First-principles data

[r2SCAN+U] CaMn2O4 (Pnma): ΔHf = -2.42 eV/atom
[r²SCAN] BaHo4Si5O17 (P21/m): ΔHf = -3.49 eV/atom
[PET-MAD-S 1.6 (machine-learned potential)] Ba2SrMgAg2 (I4/mmm): ΔHf = -0.19 eV/atom
[HSE06] D03 Fe3Si: ΔHf = -0.12 eV/atom; vs experiment: formation enthalpy -93.8 kJ/mol (298 K)
[PBEsol] tetragonal FeRhTi4 (P4/mmm): ΔHf = -0.45 eV/atom
[r²SCAN] orthorhombic C2Na2 (Immm): ΔHf = 0.11 eV/atom; vs experiment: C2Na2 (I41/acd): formation enthalpy 17.16 kJ/mol (298 K)
[HSE06] tetragonal Ge2Rh2U (P4/nmm) (remark: not the ground state; doubtful: it includes the strain energy of another functional's geometry): ΔHf = -0.97 eV/atom
[PBEsol] orthorhombic B2RhRu2Sc (Cmmm): ΔHf = -0.55 eV/atom
[r²SCAN] trigonal Co4O9Rh2 (P-3c1): ΔHf = -1.16 eV/atom
[PBEsol] monoclinic BiSnTe3 (P21/m): ΔHf = -0.17 eV/atom
[PET-OMat-S (machine-learned potential)] tetragonal Ag3NbZn2 (P4/mmm): ΔHf = 0.05 eV/atom
[r²SCAN] orthorhombic MgRu4Ta3 (Pmmm): ΔHf = -0.45 eV/atom
[LDA] BaRu2O8 (C2/m) (remark: doubtful: it includes the strain energy of another functional's geometry): ΔHf = -1.45 eV/atom
[r²SCAN] tetragonal Bi2SnZn (P4/mmm): ΔHf = 0.29 eV/atom
[HSE06] rhombohedral La2RuTe (R-3m): ΔHf = -0.90 eV/atom
[r²SCAN] hexagonal In3La (P63/mmc): ΔHf = -0.60 eV/atom; vs experiment: In3La (AuCu3 type, Pm-3m): formation enthalpy -209 kJ/mol (298 K, calorimetry)
[r²SCAN] orthorhombic Al5Fe2Ge3 (Cmc21): ΔHf = 0.01 eV/atom
[HSE06] trigonal Al3AsN2P2 (P3m1) (remark: doubtful: it includes the strain energy of another functional's geometry): ΔHf = -0.47 eV/atom
[HSE06] tetragonal AgCdCuS4Si (I-4): ΔHf = -0.61 eV/atom
[r²SCAN] tetragonal Al3Ni2 (I4/mmm): ΔHf = -0.53 eV/atom; vs experiment: Al3Ni2 (hexagonal, P-3m1): formation enthalpy -282.4 kJ/mol (298 K)
[r²SCAN] cubic CuMnNiPt (F-43m): ΔHf = -0.27 eV/atom
[r²SCAN] orthorhombic CaIn2S4 (Imma): ΔHf = -1.21 eV/atom
[r²SCAN] rhombohedral Ca2Pd6Pt3Sr (R-3m): ΔHf = -0.62 eV/atom
[r²SCAN] rhombohedral Cd2MgSn2Te5 (R-3m): ΔHf = -0.46 eV/atom
[r²SCAN] tetragonal Ge2Pt2Sr (I4/mmm): ΔHf = -0.79 eV/atom
[r2SCAN+D3(BJ)] triclinic PtS4Se2Sn3Te2 (P1): ΔHf = -0.44 eV/atom
[SevenNet-0 (machine-learned potential)] LiNaZnS2 (C2/c): ΔHf = -1.01 eV/atom
[r2SCAN+U] monoclinic Na2O6Sc2V (C2/m): ΔHf = -2.97 eV/atom
[r2SCAN+U+rVV10] monoclinic Ba2Cl6Cu (P21/c): ΔHf = -2.21 eV/atom
[LDA] rhombohedral Ca4HIP2 (R-3m) (remark: doubtful: it includes the strain energy of another functional's geometry): ΔHf = -1.25 eV/atom
[r2SCAN+rVV10] Ag2GaAlTe4 (I-4): ΔHf = -0.35 eV/atom
[HSE06] monoclinic As2W (C2/m): ΔHf = 0.52 eV/atom